Crystal & Symmetry & Functional & Electron effective mass along the b axis [m_e] & Electron m* at 2° relative to the c axis [m_e] & Conduction-band effective mass 2° off the bc-plane normal [m_e] \\
\hline
Li$_{2}$CdUS$_{4}$ & P2/m & r²SCAN & 2.9 & 3.1 & 22 \\